Computed values

Crystal & Symmetry & System & Theory & Magnetic moment per atom [μB per atom] \\
\hline
SrU$_{2}$S$_{5}$ & P2$_{1}$/c & - & DFT-r2SCAN & 0.50 \\
quartz-type BPO$_{4}$ & - & - & DFT-r2SCAN & 0.00 \\
Fe$_{7}$Co$_{2}$ & P-3m1 & (0001) biaxial strain, ε = +1.5% & DFT-r2SCAN & 2.44 \\
Y$_{5}$CN$_{4}$ & R-3m & - & DFT-r2SCAN & 0.00 \\